DFT results

r2SCAN, for the best-conducting or the mean polarisation predicts that cubic Cu4Be3Al in Im-3m, #229 has an energy ħω_pl of the lowest plasma resonance (highest-conductivity or mean polarisation) of 2.56 eV.